DFT results

KIr2F11 in I4/mcm | r²SCAN | total magnetic moment per atom 0.00 Bohr magnetons per atom